tetragonal Sr₂Sn₃ (space group P4/mbm) by DFT (r2SCAN) → V_zz at the Sr nucleus 3.80 ×10²¹ V/m², strontium electric field gradient (EFG) asymmetry parameter 0.41, magnitude of the Sr quadrupole coupling constant 28.0 MHz, highest zero-field quadrupole resonance frequency of the Sr nuclei 4.60 MHz
orthorhombic Y₃RuZn₂ (space group Cmmm) by DFT (r2SCAN) → worst-axis resistivity scaling figure of merit ρ_0 × λ 19.7 ×10⁻¹⁶ Ω m²
hexagonal YZn₅ (space group P6/mmm) by DFT (r2SCAN) → formation energy from the elements -0.34 eV per atom
tetragonal ErPaV₂O₈ (space group I-4) by DFT (r2SCAN) → m_e* 9.70 m0
monoclinic Li₅NbO₅ (space group C2/m) by DD-RSH-CAM with spin-orbit coupling → calculated bandgap 6.35 eV
cubic In₃PaF₈ (space group Pm-3m) by hybrid DFT (HSE06) → calculated minimum direct band gap 3.06 eV, calculated E_g (with SOC) 2.86 eV, calculated minimum vertical band gap in the presence of SOC 2.99 eV
Ni8AlB2 (space group C2/m) by DFT (r2SCAN) → unscreened free-electron (Drude) plasma energy 3.43 eV, smallest principal Drude plasma energy ħω_p 3.17 eV, energy of the lowest plasmon mode 15.62 eV, plasmonic FOM (−Re ε/Im ε) at 633 nm 0.44, fraction of incident sunlight absorbed by an opaque specimen 36 %, luminous transmittance of a 10 nm thick film 27 %
tetragonal ScTiRh₆ (space group P4/mmm) by DFT (r2SCAN) → nearest-neighbour Rh–Rh distance 2.68 angstrom, shortest Ti–Rh bond length 2.68 angstrom, shortest Sc–Rh bond length 2.73 angstrom
InAlP₂(110)/Sc₃Si₅ interface by DFT (r2SCAN) → interfacial energy per unit area (γ_int) -0.01 J/m2
orthorhombic AgCu₂PS₄ (space group Pmn2₁), hole carriers by HSE06 with spin–orbit coupling → thermoelectric power at 900 K and a carrier density of 1e+18 cm⁻³ 668 μV/K, thermoelectric power at 900 K and a carrier density of 1e+19 cm⁻³ 471 μV/K, thermoelectric power at 900 K and a carrier density of 1e+20 cm⁻³ 285 μV/K, thermoelectric power at 900 K and a carrier density of 1e+21 cm⁻³ 149 μV/K
monoclinic Mo₃(PO₄)₄ (space group P2₁/c) by r2SCAN+U → calculated minimum direct band gap 1.43 eV
orthorhombic YScS₃ (space group Pnma), at 600 kelvin by DFT (r2SCAN) → median mean free path of heat-carrying phonons 3.4 nm, median group speed of heat-conducting phonon modes 2.6 km/s, median heat-carrier lifetime 1.3 ps
orthorhombic ZnTeO₄ (space group Pbcn) by hybrid DFT (HSE06) → calculated minimum direct band gap 2.43 eV, calculated E_g (with SOC) 2.44 eV, calculated minimum vertical band gap in the presence of SOC 2.44 eV
Fe3Ni12Al (space group P4/mmm) by DFT (r2SCAN) → Fe 3d projected DOS at the Fermi level (states/eV per Fe atom) 0.20, Ni 3d projected DOS at the Fermi level (states/eV per Ni atom) 0.54, Al 3p projected DOS at the Fermi level (states/eV per Al atom) 0.17
diamond-cubic Ge, nitrogen interstitial migration, q=-1 by DFT (r2SCAN) (remark: At the lowest form or the saddle a carrier is only weakly bound, and spreads over much of the supercell) → migration energy for three-dimensional diffusion 0.64 eV
monoclinic Co₄Sn₅ (space group P2₁/m) by DFT (r2SCAN) → volume per atom 17.8 A^3/atom
ScZr2NiAu2Al3 (space group Amm2) by DFT (r2SCAN) → average QTAIM atomic volume of Sc 11.0 Å3, average QTAIM atomic volume of Zr 14.6 Å3, average QTAIM atomic volume of Ni 25.5 Å3, average QTAIM atomic volume of Au 30.5 Å3, average QTAIM atomic volume of Al 10.5 Å3
hexagonal MgPd₂Zn₃ (space group P6/mmm) by HISS (remark: without LO-TO splitting) → maximum zone-center phonon frequency (no LO-TO splitting) 281 1/cm
monoclinic Sn₃S₂Cl₂ (space group C2/m) by r2SCAN+rVV10 shifted to the HSE06 gap → calculated optical absorption onset relative to E_g 0.65 eV, photon energy at which the direct absorption coefficient reaches 10 μm⁻¹ 2.44 eV, α_dir(589 nm) 2.3 per μm, theoretical maximum power conversion efficiency of a 0.5 μm thick solar cell from direct absorption 15.2 %
YVO4 (space group Cmcm), (112) surface, ending in O over O by DFT (r2SCAN) → shift of the outer O atoms toward the vacuum, relative to the slab midplane -0.33 angstrom
monolayer MoTeS stacked on monolayer WTeS by r2SCAN+rVV10 with HSE06 band edges → conduction-band offset (top layer minus the bottom layer) -0.338 eV
ZrO2 (space group P42/nmc), interstitial Mg by DD-RSH-CAM (remark: further charges may be stable) → ZPL energy for hole capture by the +1 charge state 5.79 eV, lattice reorganization energy λ (h⁺ capture, initial q = +1) 1.06 eV, average phonon energy for hole capture in charge state +1 71 meV, lower bound on the Huang–Rhys factor S for hole capture in charge state +1 15.0, classical hole capture barrier (q = +1) 5.31 eV, peak photon energy emitted if hole capture by the +1 charge state is radiative 4.74 eV
tetragonal Ac₂CuGaO₆ (space group P4/mmm) by DFT (r2SCAN) → average on-site plus induced spin moment μ_s per Cu 1.12 Bohr magnetons
Mg3Ru3Ga2B (space group P-62m) by DFT (r2SCAN) → V_zz at the Mg nucleus -0.59 ×10²¹ V/m², magnesium electric field gradient (EFG) asymmetry parameter 0.40, magnitude of the Mg quadrupole coupling constant 2.82 MHz, highest zero-field quadrupole resonance frequency of the Mg nuclei 0.821 MHz, V_zz at the Ru nucleus 1.41 ×10²¹ V/m², ruthenium electric field gradient (EFG) asymmetry parameter 0.04